Computed values

According to r²SCAN+rVV10, Be₃TeS₂ (space group Cmc2₁) (temperature: 300) has a κL,c(300 K) from DFT (r2SCAN) + phonon BTE of 35.72 W/mK. According to r²SCAN, CaTaNbO₄ (space group Pma2) (temperature: 300) has a κL,c(300 K) from DFT (r2SCAN) + phonon BTE of 33.63 W/mK. According to r²SCAN, CuAu-ordered CuGaSe₂ (temperature: 300) has a κL,c(300 K) from DFT (r2SCAN) + phonon BTE of 7.81 W/mK. According to r²SCAN, Ru2ZnIn4Sn (space group P42/m) (temperature: 300) has a κL,c(300 K) from DFT (r2SCAN) + phonon BTE of 3.12 W/mK. At the r²SCAN level, AgCuSc₂Te₄ (space group P3m1) (temperature: 300) shows a κL,c(300 K) from DFT (r2SCAN) + phonon BTE of 0.90 W/mK. According to r²SCAN, ZnBe₂S₃ (space group Imm2) (temperature: 300) has a κL,c(300 K) from DFT (r2SCAN) + phonon BTE of 26.48 W/mK.